First-principles data

compound  space group  functional  computed direct bandgap E_g,dir (G0W0 with SOC) [eV]  smallest vertical gap minus band gap by single-shot GW including spin-orbit effects [eV]
Rb₂Se₂O₇  #15  G₀W₀@r2SCAN (with r2SCAN's spin-orbit coupling added)  7.16  0.05
hafnium oxide  #60  G₀W₀@r2SCAN (with r2SCAN's spin-orbit coupling added)  7.05  0.05
bismuth vanadate  #60  G₀W₀@r2SCAN (with r2SCAN's spin-orbit coupling added)  3.87  0.07
InSiS3  P-31m  G₀W₀@r2SCAN (with r2SCAN's spin-orbit coupling added)  3.25  0.68